Simulation summary

At the r2SCAN+D3(BJ) level, tetragonal CuSn2O3 (P4mm) (-0.75% uniaxial strain along [110]) shows a lattice constant a of 3.791 Å, a lattice constant c of 13.26 Å, a density of 6.081 g/cm³, a mean distance to the nearest neighbour of 2.074 Å, a shortest distance from Sn to its first shell of neighbours of 2.196 Å and a longest distance from Sn to its first shell of neighbours of 2.234 Å.
At the r2SCAN with HSE06 band edges level, Lu3Ba on top of amorphous HfSiO4 (remark: a learned potential made the glass; doubtful) shows a hole barrier of 5.162 eV.
At the r²SCAN level, monoclinic YScAu6 (C2/m) shows a nearest neighbours (Sc–Au) of 2.86 Å, a nearest neighbours (Au–Au) of 2.90 Å and a nearest neighbours (Y–Au) of 2.98 Å.
At the r²SCAN level, cubic Zr6IrSn (Pm-3) shows a hydrostatic bulk modulus of 120 GPa.
At the r2SCAN+rVV10 level, SrLaAgTe3 (Pnma) shows a mean Bader basin volume (Ag) of 22.6 Å³, a mean Bader basin volume (Sr) of 20.6 Å³, a mean Bader basin volume (La) of 23.8 Å³ and a mean Bader basin volume (Te) of 41.0 Å³.
According to r²SCAN, tetragonal YbGa2Al2 (I4/mmm) (remark: metallic, and in good metals electrons carry most of the heat) has a bulk over shear modulus of 1.70, a longitudinal sound speed of 4.44 km/s, a transverse sound speed of 2.55 km/s, a mean sound speed of 2.83 km/s, a Debye temperature of 316 K and a minimum lattice thermal conductivity of 0.74 W/(m K).
At the r²SCAN level, monoclinic BaSr6Au3 (P2_1/m) shows a mean Bader charge (Ba) of 0.54 e, a mean Bader charge (Sr) of 1.01 e and a mean Bader charge (Au) of -2.19 e.
According to r²SCAN, tetragonal ZrPd5Ga2 (I4/mmm) has a volume of 15.2 Å³ per atom.